First-principles data

Within DFT (PBEsol), MnFeAgAl3 (I4/mmm, #139) is found to have a conventional cell volume (Z = 4) of 318.4 Å³.

Within hybrid DFT (HSE06), Ba2CrO4 (P21/c, #14) is found to have a conventional cell volume of 479.6 Å³, a number of formula units Z of 4 and a volume per atom of 17.13 Å³.

Within PET-OMat-S+D3(BJ) (machine-learned potential), CdHg3Sb4S8Cl4 (Pm, #6) is found to have a conventional cell volume (20 atoms) of 467.1 Å³.

Within DFT (r2SCAN), Hf5Sn3 (P63/mcm, #193) is found to have a conventional cell volume (16 atoms) of 349.1 Å³.